Computed values

NaGdGe₂O₆ (C2/c) was studied in DFT (r2SCAN), where its valence-band hole effective mass at an angle of 15° to a equals 8.2 m0, its hole effective mass along the b axis equals 10 m0 and its valence-band hole effective mass at an angle of 15° to the reciprocal axis c* equals 26 m0.
NiCu₃Zn₄ (P4/mmm) was studied in DFT (r2SCAN), where its interband imaginary permittivity ε″ at 3 eV equals 11 and its interband imaginary permittivity ε″ at 5 eV equals 6.2.
beta-TaON (P2₁/c) (temp. 300 K) was studied in DFT (r2SCAN), where its a-axis lattice thermal conductivity equals 24 W/mK, its b-direction phonon thermal conductivity kph equals 25 W/mK and its κL,c equals 24 W/mK.
Within hybrid DFT (HSE06), Ti₆Nb₂VZn₃ (Cmmm) (+2.4% (001) biaxial strain, out-of-plane dimension fixed) is found to have a density of states N(E) averaged over approximately EF ± 0.4 eV of 0.996 states/eV per atom, a ΔE vs. the undeformed cell of 15.80 meV atom⁻¹ and a mean in-plane stress (negative in compression) of 6.137 GPa.
Within DD-RSH-CAM, F vacancy in BaTi2F10 (C2/c) (site 8f at 0.08 0.36 0.55) (remark: further charges may be stable) is found to have a (+/0) CTL above the VBM of 6.85 eV and a (+/0) CTL below the CBM of 2.98 eV.
Within DFT (r2SCAN), cubic pyrochlore Bi₂Ti₂O₇ (remark: has imaginary modes) is found to have a frequency of the most unstable phonon mode of -131 cm-1 and an ω_max of 760 cm-1.
Within an independent-particle absorption spectrum (r2SCAN+U, shifted to HSE06's gap), MgFeScO₄ (R3m) (gap: HSE06, wavelength: 193, thickness: 500) is found to have a theoretical absorption onset relative to the band gap of 0.11 eV, a refractive index at a wavelength of 193 nm of 2.30 and a 193 nm birefringence of 0.430.
Within DFT-PBEsol, Ti₃Al₃Si₂C₄ (P3̄m1) is found to have a formation enthalpy of -0.34 eV per atom.